formula  space group  method  wavenumber of the most intense infrared band [cm⁻¹]  intensity of the strongest IR band [km/mol]  IR intensity summed over all modes [km/mol]  maximum polar LO phonon wavenumber [cm⁻¹]
Nb3 O5  Cc  PBEsol+U  508  1455  8467  793
Au1 Ge1 P1  C2  r²SCAN  193  44.3  210  431
Br1 Co2 H3 O3  C2/m  r2SCAN+U and HSE06  3698  1025  4439  3718
α-BiB3O6  C2  r²SCAN  1388  2759  10564  1526
CsCuZrSe3  Cmcm  r2SCAN+rVV10 and r2SCAN  99  1032  2527  248
K2 Ni3 S4  Fddd  r²SCAN  109  124  501  367
clinoenstatite (MgSiO₃)  P2₁/c  r²SCAN  936  461  3402  1155
Ag1 Ba1 La1 Te3  Cmcm  r2SCAN+rVV10 and r2SCAN  109  287  962  163